When orthorhombic lanthanum gadolinium copper oxide LaGdCuO4 (space group Cmcm) is calculated with r2SCAN meta-GGA, the volume of the unit cell (28 atoms) is 381.1 Å³.